Calculated properties

KAg5Cl8 (P-1)
functional: r2SCAN+rVV10
E_f: -0.86 eV atom⁻¹